DFT results

| crystal | space group | case | method | remark | result |
|---|---|---|---|---|---|
| AlLiB14 | Imma, No. 74 | - | r2SCAN + spin-orbit coupling | - | VB spin splitting 0.00 meV; linear spin-splitting coefficient for holes 0.00 eV Å; conduction-band spin splitting Δ_c 0.00 meV; linear spin-splitting coefficient of the conduction band 0.00 eV Å |
| Zn4Ir | I4/m, No. 87 | - | DFT (r2SCAN) | - | mean atomic volume 13.8 Å3/atom |
| β-iron selenide | P4/nmm, No. 129 | - | r2SCAN+rVV10 | - | separation of the two highest valence bands in the VBM spin channel 0.81 eV |
| Pu3RbO9 | P-1, No. 2 | - | r2SCAN+U | - | mean net atomic charge of Rb from Bader analysis 0.93 e; mean net atomic charge of Pu from Bader analysis 2.70 e; mean net atomic charge of O from Bader analysis -1.00 e |
| AgHf2N | P6_3/mmc, No. 194 | (10-10) slab | DFT (r2SCAN) | - | vacuum work function 3.76 eV |
| amorphous Ga0.9Hf0.1O1.33N0.15 on Ge | - | - | r2SCAN with hybrid band edges | a learned potential made the glass; this method failed its lab check | electron injection barrier 0.589 eV; hole injection barrier 3.138 eV |
| IrAg2CuAl4 | P3m1 | - | DFT (r2SCAN) | - | lowest Γ-point phonon frequency excluding acoustic modes (imaginary reported as negative) 42.33 cm^-1 |
| InIrSe3 | C2/m | - | DFT (r2SCAN) | without LO-TO splitting | highest phonon wavenumber at q = 0 (without LO–TO splitting) 250 cm^-1 |
| CoB | I41/amd | - | PBEsol+DMFT | - | maximum dynamically screened moment of a d shell in the paramagnetic state 0.165 μ_B; maximum instantaneous local moment of a d shell 1.415 μ_B; effective mass enhancement 1.376 |
| Ru2AlSb | Fm-3m | - | DFT (r2SCAN) | - | 4d-projected local density of states at the Fermi level per eV per ruthenium atom 0.11; 3p-projected local density of states at the Fermi level per eV per aluminum atom 0.032; 5s-projected local density of states at the Fermi level per eV per antimony atom 0.039; 5p-projected local density of states at the Fermi level per eV per antimony atom 0.028 |
| CaSrO2 | I4_1/amd, No. 141 | Ca_{Sr} center, at the allowed chemical potentials that minimize its formation energy | r2SCAN with HSE06 band edges | - | E_form (E_F at midgap) 0.00 eV |
| LiAlGe | F-43m | Mg on Al's site, in the growth that favours it most | r2SCAN with HSE06 band edges | - | E_form (E_F at midgap) 0.07 eV |
| Cs5F4I | C2/m | - | DFT (PBEsol) | - | lowest Γ-point phonon frequency excluding acoustic modes (imaginary reported as negative) 26.42 cm^-1; average high-frequency dielectric constant 2.529; mean long-wavelength refractive index 1.590 |
| Hg5Se4Te | R-3m, No. 166 | - | HISS | - | mean atomic volume 24.1 Å3/atom |
| chalcopyrite GaInSb2 | - | hole carriers | HSE06 + spin-orbit coupling | - | thermopower at 900 K for a doping level of 1e+18 cm⁻³ 22 uV/K; thermopower at 900 K for a doping level of 1e+19 cm⁻³ 335 uV/K; thermopower at 900 K for a doping level of 1e+20 cm⁻³ 174 uV/K |
| Fm-3m Au(100) on I41/a BaWO4(001) | - | - | r2SCAN+rVV10 with HSE06 band edges | this method failed a lab check: a barrier's change between two metals on one substrate | φ_Bn 2.54 eV; φ_Bp 3.67 eV |